First-principles data

monoclinic Ru₂Rh₄Pt₃ (space group C2/m, No. 12)
functional: DFT (r2SCAN)
absorption of a small sphere in water (400 to 700 nm): 6.6 μm²/μm³
absorption of a small sphere in water (700 to 1350 nm): 1.5 μm²/μm³

γ-BiB3O6 (space group P21/c), Ge on B's site, site 4e at 0.32 0.66 0.79, in the growth that favours it most
functional: r2SCAN with HSE06 band edges
formation energy with Fermi level at valence band top (charge 0): 3.15 eV
formation energy with Fermi level at valence band top (charge -1): 6.29 eV

loellingite FeAs₂(010)/cubic Si(111) interface, coincidence cell 4
functional: r2SCAN+rVV10 with HSE06 band edges
valence offset (film less substrate): -0.273 eV
conduction offset (film less substrate): -0.0650 eV

tetragonal CrRu₅Al₄ (space group P4/mmm, No. 123)
functional: DFT (r2SCAN)
resistivity times mean free path along worst axis: 54.1 ×10⁻¹⁶ Ω m²

orthorhombic CoSbS₃ (space group Pnma, No. 62), N dopant on a S site (NS), site 4c at 0.28 0.25 0.21, in the growth that favours it most
functional: r2SCAN with HSE06 band edges
formation energy with Fermi level at valence band top (charge +1): 3.13 eV
formation energy with Fermi level at valence band top (charge 0): 2.99 eV
formation energy with Fermi level at valence band top (charge -1): 3.00 eV

Gd3BiO7 (space group Cmcm), at 300 K
functional: DFT (r2SCAN)
frequency below which heat is carried (50%): 47 cm-1
frequency below which heat is carried (90%): 288 cm-1

rhombohedral lithium hafnium chloride (Li₂HfCl₆) (space group R3̄, No. 148), -3% uniaxial strain along [11-20], other dimensions held
functional: PET-OMat-S+D3(BJ) (machine-learned potential)
energy relative to the unstrained cell: 3.286 meV/atom
uniaxial stress, positive in tension: -1.661 GPa

rhombohedral Sc₂In₂S (space group R3̄m, No. 166), -0.5% uniaxial strain along [11-20]
functional: PET-MAD-S 1.6 (machine-learned potential)
lowest optical phonon at the zone centre (negative if imaginary): 45.64 cm⁻¹

orthorhombic vanadium monoxide (VO) (space group Pmmn, No. 59)
functional: r2SCAN+U
gain of a spin spiral over the lowest collinear order: 0.0 meV per magnetic atom
twist of the spin spiral: 0 ° per nm
angle from collinear of the spiral's nearest spins that turn: 0.00 °
share of a twist's cost that competing couplings take away: 25 %

orthorhombic FeNiRhIr (space group Pmm2, No. 25)
functional: DFT (r2SCAN)
states at the Fermi level per eV per atom of its element (Fe 3d): 0.33
states at the Fermi level per eV per atom of its element (Ni 3d): 0.73
states at the Fermi level per eV per atom of its element (Rh 4d): 0.69
states at the Fermi level per eV per atom of its element (Ir 5d): 0.62

orthorhombic Sm₃GaO₆ (space group Cmc2₁, No. 36)
functional: DFT (r2SCAN)
vibrational free energy (50 K): 59 meV/atom
vibrational free energy (100 K): 57 meV/atom
vibrational free energy (200 K): 46 meV/atom
vibrational free energy (298 K): 28 meV/atom
vibrational free energy (600 K): -67 meV/atom
vibrational free energy (1000 K): -249 meV/atom

monoclinic Cu₁₂PdO₄(PO₄)₃ (space group Cm, No. 8)
functional: DFT (r2SCAN)
remark: the magnetic order is undecided
net moment: 0.08 μB/atom

Pd6SnB2 (space group C2/m)
functional: DFT (r2SCAN)
plasma frequency: 5.71 eV
rms Fermi velocity: 7.62 ×10⁵ m/s
resistivity times mean free path: 12.0 ×10⁻¹⁶ Ω m²
lowest plasma frequency: 4.97 eV
highest plasma frequency: 6.39 eV
resistivity times mean free path along best axis: 10.1 ×10⁻¹⁶ Ω m²

CaLaNi2Si4 (space group Amm2)
functional: DFT (PBEsol)
elastic Debye temperature: 464.2 K

chalcopyrite magnesium germanium phosphide, antisite P on the Ge sublattice (PGe)
functional: r2SCAN with HSE06 band edges
emission width at 300 K (hole capture at charge 0): 0.35 eV

cubic NbNiGa (space group F4̄3m, No. 216)
functional: DFT (r2SCAN)
elastic constant (C11): 290 GPa
elastic constant (C12): 112 GPa
elastic constant (C44): 95.7 GPa

cubic Zn₄P₆N₁₂Se (space group I4̄3m, No. 217)
functional: DFT (r2SCAN)
mean phonon frequency (Zn): 179 cm-1
mean phonon frequency (P): 590 cm-1
mean phonon frequency (N): 675 cm-1
mean phonon frequency (Se): 164 cm-1

tetragonal ScNi₄Sn₆ (space group I4̄2m, No. 121)
functional: DFT (r2SCAN)
states at the Fermi level: 0.50 per eV per atom

tetragonal MoPt₉In₂ (space group P4/mmm, No. 123)
functional: DFT (r2SCAN)
field gradient Vzz (Mo): -0.78 ×10²¹ V/m²
field gradient's asymmetry (Mo): 0.00
quadrupole coupling size (Mo): 0.413 MHz
highest NQR line (Mo): 0.124 MHz
field gradient Vzz (In): 1.26 ×10²¹ V/m²
field gradient's asymmetry (In): 0.00

orthorhombic CaPbMgO₄ (space group Imma, No. 74)
functional: DFT (r2SCAN)
nearest neighbours (Pb–O): 2.13 Å
nearest neighbours (Mg–O): 2.14 Å
nearest neighbours (Ca–O): 2.22 Å

rhombohedral CuGaSi₂O₆ (space group R3, No. 146)
functional: DFT (PBEsol)
remark: without LO-TO splitting
top optical phonon: 760 cm-1

monoclinic Ba₂TeSe₅ (space group Cm, No. 8), (110) face, top layer Se, then BaSe₂, from the bulk band edges
functional: hybrid DFT (HSE06)
surface ionization energy: 5.15 eV

monoclinic TiVSiO₅ (space group C2/c, No. 15)
functional: r2SCAN+U
lead of the best altermagnetic order over the best other: -10.5 meV per magnetic atom

monoclinic Rh₂Pd₅Pt₅ (space group C2/m, No. 12)
functional: r2SCAN with spin–orbit coupling
bound on the energy product: 36 kJ/m³
spin magnetisation: 0.42 T

orthorhombic NbMo₃B₄ (space group Amm2, No. 38)
functional: DFT (r2SCAN)
bulk modulus: 310 GPa

tetragonal Sc₅Ni₄Ag (space group P4/mmm, No. 123)
functional: DFT (r2SCAN)
energy of formation: -0.42 eV/atom

Sc6Zn2Al (space group Immm)
functional: DFT (r2SCAN)
interband ε2 (0.5 eV): 72
interband ε2 (0.75 eV): 48
interband ε2 (1 eV): 40
interband ε2 (1.25 eV): 30
interband ε2 (1.5 eV): 27
interband ε2 (2 eV): 15

Y2Mn2B2C (space group C2/m), (001) surface, ending in Y over B
functional: DFT (r2SCAN)
work function: 2.85 eV

V2Tl (space group I4/mmm)
functional: MACE-MPA-0 (machine-learned potential)
energy of formation: 0.28 eV/atom

orthorhombic hafnium oxide (HfO₂) (space group Pca2₁, No. 29), Ca dopant on a Hf site (CaHf), 1 in 8
functional: hybrid DFT (HSE06)
lattice constant a: 5.182 Å
lattice constant b: 5.159 Å
lattice constant c: 5.173 Å
mean distance from the doped site to its 7 nearest neighbours: 2.364 Å
change in volume per atom: 3.480 %

orthorhombic Ag₂ZnSiS₄ (space group Pmn2₁, No. 31)
functional: SCAN+rVV10
remark: doubtful: it includes the strain energy of another functional's geometry
energy of formation: -0.62 eV/atom

orthorhombic Cr₅Si (space group Cmmm, No. 65)
functional: DFT (r2SCAN)
largest atomic moment: 2.23 μB
magnetisation: 0.00 T
size of the spin polarisation at Fermi level: 0.00 %
lead of parallel spins over the best other order: -115 meV per magnetic atom